First-principles data

We ran PET-OMAD-S (machine-learned potential) on Ba9In4 (I4/m, #87) and found that its unit cell volume is 1121 Å³ and its number of atoms in the cell is 26.

We ran AM05 on TaV2C2 (R-3m, #166) and found that its cell volume V (hexagonal axes, 15 atoms) is 162.9 Å³ and its volume per atom is 10.86 Å³.